Computed values

Compound	Space group	Theory	Result
Fe13Si3	Pm-3m	r2SCAN meta-GGA	cell volume 181.4 Å³; number of atoms in the cell 16
NbCuGa	Amm2	r2SCAN meta-GGA	cell volume V (24 atoms) 344.6 Å³; volume per atom 14.36 Å³
CuGa3As2Te2	P-4m2	r2SCAN meta-GGA	volume of the unit cell 199.7 Å³; number of atoms in the cell 8; volume per atom 24.96 Å³
RuIrNi₃Al₅	P4mm	DFT (PBEsol)	cell volume V 124.0 Å³; number of formula units Z 1
RbY(TeO₃)₂	Pnma	r²SCAN+D3	unit cell volume (40 atoms) 700.8 Å³
HgPt(CN)2	I4/mmm	r²SCAN+rVV10	volume of the unit cell 192.2 Å³; number of atoms in the cell 12; volume per atom 16.02 Å³
InGaZnO4	R3m	DFT-LDA	unit-cell volume (hexagonal axes) 237.1 Å³; number of atoms in the cell 21
Mg₄CuZn	I422	DFT (PBEsol)	cell volume 220.6 Å³; number of formula units Z 2
Rb3KTl2I6	C2/m	r²SCAN+rVV10	unit cell volume 1092 Å³; number of formula units Z 2
ordered Zr₀.₅Ti₀.₅S₂	C2/m	r²SCAN+D3(BJ)	volume of the unit cell 250.7 Å³; number of atoms in the cell 12
HfTiGe4	Amm2	PET-OMat-S (machine-learned potential)	cell volume 207.3 Å³; number of formula units Z 2
HoMnGe	Pnma	r2SCAN meta-GGA	volume of the conventional unit cell (Z = 4) 235.6 Å³; volume per atom 19.63 Å³